DFT results

r2SCAN predicts that ordered Sn0.75Si0.25O2 (space group #71) has a percentage of the positive CTE contribution offset by negative-Grüneisen modes at 300 K (r2SCAN) of 4 %, a mean linear thermal expansion coefficient at 300 K within the full quasi-harmonic approximation (r2SCAN) of 5.7 ppm/°C, a maximum directional CTE α_max (r2SCAN, 300 K) of 8.7 ppm/°C, a r²SCAN coefficient of thermal expansion along the direction of lowest expansion at 300 K of 1.8 ppm/°C and a thermal expansion coefficient along the axis of lowest expansion at 300 K calculated with r2SCAN of 1.8 ppm/°C. r2SCAN gives Fe5Ga3Ge2 (space group #63) a percentage of the positive CTE contribution offset by negative-Grüneisen modes at 300 K (r2SCAN) of 0.00 %, a mean linear thermal expansion coefficient at 300 K within the full quasi-harmonic approximation (r2SCAN) of 15.6 ppm/°C and a Young's modulus × (r2SCAN average linear CTE at 300 K)² of 35.8 J/(m³ K²). r2SCAN predicts that AlTaO4 (space group Pbcn) has a percentage of the positive CTE contribution offset by negative-Grüneisen modes at 300 K (r2SCAN) of 3 % and a mean linear thermal expansion coefficient at 300 K within the full quasi-harmonic approximation (r2SCAN) of 4.4 ppm/°C. r2SCAN predicts that HfZr4N4 (space group #87) has a percentage of the positive CTE contribution offset by negative-Grüneisen modes at 300 K (r2SCAN) of 0.00 %, a mean linear thermal expansion coefficient at 300 K within the full quasi-harmonic approximation (r2SCAN) of 6.4 ppm/°C and a r2SCAN thermal pressure coefficient between 300 and 1000 K of 4.77 MPa/K. r2SCAN predicts that LiTi2N3 (space group #63) has a percentage of the positive CTE contribution offset by negative-Grüneisen modes at 300 K (r2SCAN) of 1 % and a mean linear thermal expansion coefficient at 300 K within the full quasi-harmonic approximation (r2SCAN) of 9.4 ppm/°C.